Computed values

[r2SCAN + SOC] BeSiAsP (I212121): number density of carriers of each sign without doping at 600 K = 7.6e+14 cm^-3, number density of carriers of each sign without doping at 900 K = 5.9e+16 cm^-3
[DFT-r2SCAN] Y2Cu4AlSi3 (P-4m2): ρλ product along the least favorable axis = 19.0 ×10⁻¹⁶ Ω m²
[HSE06 + SOC] BiSc(BO3)2 (R-3), electrons in the conduction band: 600 K Seebeck coefficient when doped to 1e+18 carriers per cubic centimeter = -747 μV K⁻¹, 600 K Seebeck coefficient when doped to 1e+19 carriers per cubic centimeter = -549 μV K⁻¹, 600 K Seebeck coefficient when doped to 1e+20 carriers per cubic centimeter = -352 μV K⁻¹, 600 K Seebeck coefficient when doped to 1e+21 carriers per cubic centimeter = -166 μV K⁻¹
[DFT-r2SCAN] YAu4Ge2 (Cmmm): average QTAIM charge of Y = 1.83 e, average QTAIM charge of Au = -0.49 e, average QTAIM charge of Ge = 0.07 e
[DFT-r2SCAN] Y2NiS (Cmcm): ρλ product along the least favorable axis = 68.8 ×10⁻¹⁶ Ω m²
[DFT-r2SCAN] PbBi2Nb2O9 (Cmc21): ratio of bulk to shear moduli (K/G) = 1.57, compressional wave velocity = 3.89 km/s, transverse wave speed cT = 2.28 km/s, average sound velocity = 2.53 km/s, Debye temperature (ΘD) = 312 K, minimum lattice contribution to the thermal conductivity = 0.81 W m⁻¹ K⁻¹
[r2SCAN + SOC] BeP2 (P41212), electrons: 300 K Seebeck coefficient when doped to 1e+18 carriers per cubic centimeter = -556 μV K⁻¹, 300 K Seebeck coefficient when doped to 1e+19 carriers per cubic centimeter = -358 μV K⁻¹, 300 K Seebeck coefficient when doped to 1e+20 carriers per cubic centimeter = -165 μV K⁻¹, 300 K Seebeck coefficient when doped to 1e+21 carriers per cubic centimeter = -39 μV K⁻¹
[r2SCAN+rVV10] BaSr2Ir (Cm): ρλ product along the least favorable axis = 48.5 ×10⁻¹⁶ Ω m²
[r2SCAN+rVV10] CuGaTeSe (Cc), 300 K: third-order anharmonic force in classically sampled thermal configurations as a percent of the harmonic force = 21, four-phonon share of heat-carrying phonon scattering in per cent = 13, coherences' conductivity κC as a percentage of total lattice thermal conductivity = 1
[r2SCAN+U] NiSc2NpO8 (C2/m): energy above the ground-state hull = 126 meV/atom, volumetric mass density = 5.90 g/cc, formation energy per atom including spin-orbit coupling = -2.817 eV atom⁻¹
[DFT-r2SCAN] Cd4SnTe5 (I4/mmm): ΔHf = -0.4 eV atom⁻¹
[DFT-HSE06] InGa4PAs4 (R3m), biaxial ε∥ = -0.75%, (0001) plane: lowest Γ-point phonon frequency excluding acoustic modes (imaginary reported as negative) = 40.90 1/cm
[DFT-r2SCAN] Sr4Ta2O9 (P-3c1): mn* parallel to the (001) plane = 0.69 m_e, electron m* (∥ c) = 0.61 m_e
[r2SCAN+SOC] ScPt2In (P4/mmm): ΔHf = -0.9 eV atom⁻¹
[r2SCAN+U] fresnoite-type Rb2V3O8: rms vibrational amplitude of rubidium along a single axis at T = 298 K = 0.174 Å, rms vibrational amplitude of vanadium along a single axis at T = 298 K = 0.105 Å, rms vibrational amplitude of oxygen along a single axis at T = 298 K = 0.145 Å
[optB88-vdW] Al3InP3As (Pmm2): atomic volume = 23 Å³ per atom
[DFT-PBEsol] Mg2HgZn3Te6 (P3m1): lowest Γ-point phonon frequency excluding acoustic modes (imaginary reported as negative) = 18.78 1/cm
[r2SCAN+rVV10] CsCd5Cl11 (C2/m): average QTAIM charge of Cs = 0.88 e, average QTAIM charge of Cd = 1.20 e, average QTAIM charge of Cl = -0.63 e
[rVV10] Hf3ZrS5Te3 (Pm), neutral Te vacancy (next to 1 Hf and 2 Zr), calculated in a cell of 24 atoms (remark: doubtful: the moment doesn't fit the electron count, so bands are partly filled on this k-mesh): calculated occupied-unoccupied gap = 0.000 eV
[DFT-r2SCAN] ScCuOS (P4/nmm) (remark: without LO-TO splitting): highest optical phonon frequency at Γ = 592 1/cm
[DFT-r2SCAN] Pb2NpO5 (Immm): atomic volume = 16 Å³ per atom
[DFT-r2SCAN] MgPd5 (Cmmm): free-carrier plasma energy without interband screening = 4.88 eV, minimum Drude plasma frequency over polarization directions = 4.19 eV, lowest plasmon energy = 7.24 eV, −Re(ε)/Im(ε) at a wavelength of 633 nm = 0.66, solar energy absorption of an opaque layer = 30 %, luminous transmittance of a 10 nm thick film = 25 %
[DFT-HSE06] FeTlAl (I4mm): magnetization M = 0.8 μ_B/atom
[DFT-r2SCAN] BeHgSi2P4 (I-4), (100) surface: surface semi-local DFT electron affinity (EA) = 4.09 eV, surface ionisation energy I at the semilocal level = 5.53 eV
[r2SCAN with HSE06 band edges] NaPr(SeO4)2 (P-1), O self-interstitial (remark: 4f levels left out): trap level Et − Ev (−2/−1) = 3.42 eV, trap depth Ec − Et (−2/−1) = 2.36 eV
[DFT-r2SCAN] Ba3Ag2In3 (Cmcm): 5p-projected electron count per In site in the occupied bands = 2.8, centre of gravity of the occupied In 5p states with respect to the Fermi energy = -1.41 eV
[r2SCAN+rVV10] Pm-3m Ti3InN (110)/P-3m1 CaMg2Bi2 (0001) interface (remark: this method failed a lab check: work of separation): interfacial work of separation = 2.21 J/m²
[r2SCAN+rVV10] Sr2Ca3LaTe6 (C2/m): C11 = 96.6 GPa, C12 = 14.1 GPa, C13 = 16.4 GPa, C22 = 75.4 GPa, C23 = 39.5 GPa, C33 = 72.3 GPa
[DFT-r2SCAN] tetragonal Heusler Rh2FeSb (remark: metallic, and in good metals electrons carry most of the heat): ratio of bulk to shear moduli (K/G) = 2.72, compressional wave velocity = 5.23 km/s, transverse wave speed cT = 2.60 km/s, average sound velocity = 2.92 km/s, Debye temperature (ΘD) = 353 K, minimum lattice contribution to the thermal conductivity = 0.96 W m⁻¹ K⁻¹
[r2SCAN+U] KPu2Cl7 (Cmmm): abs(m_spin) on Pu (SOC) = 4.54 Bohr magnetons
[DFT-PBEsol] Ti4MoAl (P3m1): magnetization M = 0.0 μ_B/atom
[DFT-r2SCAN] Cu10Hg3Zn2Sn5S20 (C2), (001) surface, ending in half a plane of Hg over S, Cu, S, Sn, S, Cu, S, Hg, S, Cu, S, Sn and S: half the trace of the surface stress tensor (tensile positive) = -0.1 N/m